Simulation summary

Ba2SrZn2 (P-3m1); r2SCAN+D4; volume of the unit cell (Z = 1): 188.7 Å³
tungsten dinitride (P6_3/mmc, no. 194); DFT (PBE); unit cell volume: 58.03 Å³; number of formula units Z: 2
Sn2PtS4Se2 (P3m1); rVV10; unit cell volume (9 atoms): 207.2 Å³; volume per atom: 23.03 Å³
RbCrS2 (R3m); DFT (LDA); cell volume (hexagonal axes, Z = 3): 239.6 Å³; volume per atom: 19.96 Å³
Cs2PaF7 (Pmmn, no. 59); r2SCAN+rVV10; unit cell volume: 436.4 Å³; number of formula units Z: 2; volume per atom: 21.82 Å³
KFeCl3 (Pnma, no. 62); r2SCAN+rVV10; volume of the conventional unit cell (Z = 4): 457.8 Å³; volume per atom: 22.89 Å³
NbMo2S3Se3 (P3m1); PBE+D3(BJ); volume of the unit cell: 167.8 Å³; number of atoms in the cell: 9
CaSc2O4 (Fd-3m); rigid-ion Morse (force field); unit cell volume: 757.2 Å³; number of formula units Z: 8
Hf4CoSi (I422, no. 97); MACE-MPA-0 (machine-learned potential); unit cell volume (12 atoms): 218.6 Å³
La2Pt3GaSi4 (P-4m2, no. 115); DFT (r2SCAN); unit cell volume: 184.0 Å³; number of formula units Z: 1; volume per atom: 18.40 Å³
CH5N3 (P2_12_12_1, no. 19); r2SCAN+rVV10; cell volume (36 atoms): 293.4 Å³; volume per atom: 8.150 Å³
rutile-type iron(II) fluoride; revTPSS; cell volume (6 atoms): 73.14 Å³
zinc blende ZnS; optB88-vdW; conventional cell volume (8 atoms): 163.4 Å³
iron(II,III) oxide (Fd-3m, no. 227); PET-OMat-S (machine-learned potential) (remark: not the ground state); unit cell volume (56 atoms): 639.9 Å³
ZrNbC2 (R-3m); PET-OMAD-S (machine-learned potential); volume of the conventional unit cell (hexagonal axes, Z = 3): 141.3 Å³
Rb2K2Zn2SiGe (Amm2, no. 38); DFT (r2SCAN); unit cell volume: 518.9 Å³; number of formula units Z: 2